SOGGA gives Ra2LaSbO6 in #148 a unit cell volume (hexagonal axes) of 488.7 Å³, a number of atoms in the cell of 30 and a volume per atom of 16.29 Å³.
PBEsol predicts that TaCu2 in #191 has a unit cell volume of 39.86 Å³ and a number of atoms in the cell of 3.
PBEsol predicts that Mn4OsGe in Cmmm (remark: doubtful: it relaxed to a cell whose proportions differ from the given one's by over 8%) has a unit cell volume (12 atoms) of 143.2 Å³.
PBEsol predicts that Pb2CGe in R3m has a unit cell volume (hexagonal axes, Z = 3) of 295.1 Å³ and a volume per atom of 24.59 Å³.
PBEsol gives NbFeSb in F-43m a unit cell volume (12 atoms) of 204.2 Å³.
PET-OMAD-S (machine-learned potential) predicts that MoSn2 in #180 has a unit cell volume of 365.8 Å³, a number of atoms in the cell of 18 and a volume per atom of 20.32 Å³.
r2SCAN gives Rb3NaZn2F8 in #164 a unit cell volume (14 atoms) of 242.3 Å³ and a volume per atom of 17.31 Å³.
r2SCAN gives SrLu2S4 in Pnma a unit cell volume of 656.6 Å³, a number of atoms in the cell of 28 and a volume per atom of 23.45 Å³.
LDA gives SrCa2Se3 in #164 a unit cell volume (Z = 1) of 154.7 Å³ and a volume per atom of 25.78 Å³.
r²SCAN+rVV10 predicts that BiMo3Te3 in #74 has a unit cell volume (28 atoms) of 778.7 Å³.
r2SCAN gives Li2Pb5 in #127 a unit cell volume of 376.2 Å³ and a number of atoms in the cell of 14.
PET-MAD-S 1.6 (machine-learned potential) gives Ge6SiC in #156 a unit cell volume (8 atoms) of 157.6 Å³.
r²SCAN+rVV10 predicts that Ru3Bi5 in #11 has a unit cell volume of 453.1 Å³ and a number of formula units Z of 2.
r2SCAN predicts that Mo3NiB3 in Cmcm has a unit cell volume of 286.7 Å³, a number of formula units Z of 4 and a volume per atom of 10.24 Å³.
PBE+D3(BJ) gives AgScOSe in Pmm2 a unit cell volume of 103.7 Å³ and a number of formula units Z of 1.
rigid-ion Morse (force field) predicts that ZnSnO3 in R-3c has a unit cell volume (hexagonal axes) of 343.0 Å³ and a number of formula units Z of 6.